First-principles data

At the r2SCAN meta-GGA level, Mn4As2S (space group Pmmn) shows a ΔE_f of -0.58 eV per atom.
At the r2SCAN+U level, Zr2NiNaF11 (space group C2/m) shows a ΔE_f of -3.59 eV per atom.
At the r2SCAN meta-GGA level, Al4Ba2GeSi3 (space group P4mm) shows a V/N of 23.3 Å³/atom.
At the PET-MAD-S 1.6 (machine-learned potential) level, SnZnSe2 (space group P-4m2) (remark: doubtful: the cell is unstable against strain in DFT) shows a C11 of 50.95 GPa, a C12 of 25.98 GPa, a C13 of 40.55 GPa, a C33 of 75.66 GPa and a C44 of -93.99 GPa.
At the r2SCAN+rVV10 level, PtBa2 (space group Fm-3m) shows a magnetic moment of 0.00 μ_B/atom.
According to DFT (PBEsol), Ga3Pt2(0001) (space group P-3m1) (film 15.8 angstroms in thickness) has an E_surf of 1.25 J/m2.
According to HSE06 hybrid DFT, Cs3Na2TaO5 (space group P-1) has a theoretical direct gap E_g^dir of 4.20 eV and a bandgap calculated with spin–orbit coupling (SOC) of 4.16 eV.
According to r2SCAN meta-GGA, AlAuLu (space group P-6m2) has a D_calc of 11.04 g/cm³, an energy relative to competing phases of 45 meV per atom, an energy of cohesion of 4.58 eV per atom and a density of states at the Fermi level of 0.32 per eV per atom.